First-principles data

MgPbSe₂ (space group P-3m1) by LDA => volume of the conventional unit cell 95.19 Å³, number of atoms in the cell 4, volume per atom 23.80 Å³
Mg3Zn (space group Cmcm) by r2SCAN => unit-cell volume 319.7 Å³, number of atoms in the cell 16, volume per atom 19.98 Å³
BaSrSi (space group Pnma) by BLYP => unit cell volume (12 atoms) 456.8 Å³
NaSbBr₄ (space group C2/c) by r2SCAN+rVV10 => volume of the unit cell 763.0 Å³, number of atoms in the cell 24
alpha-BeCl₂ (space group Ibam) by rVV10 => unit-cell volume 257.5 Å³, number of formula units Z 4, volume per atom 21.46 Å³
beta-ZrNBr by r2SCAN+rVV10 => volume of the conventional unit cell (hexagonal axes, 18 atoms) 337.0 Å³
Sr₂LuAlO₅ (space group Ima2) by r2SCAN => volume of the conventional unit cell (Z = 4) 523.8 Å³
Zr₃GaO (space group Cmcm) by r2SCAN => unit cell volume (20 atoms) 339.0 Å³
MgAc2O4 (space group I4/mmm) by PBEsol => unit-cell volume (Z = 2) 201.5 Å³
ScCu₃ (space group Fm-3m) by r2SCAN+SOC => unit cell volume 222.6 Å³, number of formula units Z 4, volume per atom 13.91 Å³
HfSnTe₄ (space group P-3m1) by r2SCAN+rVV10 => unit cell volume (Z = 1) 192.6 Å³
Be₃WO₄N₄F₄ (space group Pna2₁) by r2SCAN => unit cell volume 842.2 Å³, number of atoms in the cell 64, volume per atom 13.16 Å³
TaW₄Mo₄ (space group I4/mmm) by HISS => unit-cell volume (18 atoms) 283.6 Å³
La₅Sb₃ (space group P6₃/mcm) by r2SCAN+rVV10 => volume of the unit cell (16 atoms) 523.0 Å³
TiZrBi (space group P4/nmm) by PBEsol => unit cell volume 130.9 Å³, number of atoms in the cell 6
Rb2PtI6 (space group Fm-3m) by r2SCAN+rVV10 => volume of the unit cell 1397 Å³, number of atoms in the cell 36